{"compound": "TaHfScO6", "space_group": "P42nm, No. 102", "method": "r²SCAN", "Fröhlich electron-phonon coupling parameter for holes": 3.33, "hole-polaron binding energy Eb [meV]": 295, "m_pol (holes) [m₀]": 4.2, "mean polar LO phonon energy [meV]": 85}
{"compound": "Ti2ZnCaO6", "space_group": "C2/c, No. 15", "method": "r²SCAN", "Fröhlich electron-phonon coupling parameter for holes": 4.78, "hole-polaron binding energy Eb [meV]": 364, "mean polar LO phonon energy [meV]": 69}
{"compound": "HfSiO4 (hafnium silicate)", "space_group": "I41/amd, No. 141", "method": "r²SCAN", "Fröhlich electron-phonon coupling parameter for holes": 4.22, "hole-polaron binding energy Eb [meV]": 346, "mean polar LO phonon energy [meV]": 77}
{"compound": "PaCs2F7", "space_group": "C2/c, No. 15", "method": "r²SCAN", "Fröhlich electron-phonon coupling parameter for holes": 12.9, "mean polar LO phonon energy [meV]": 33}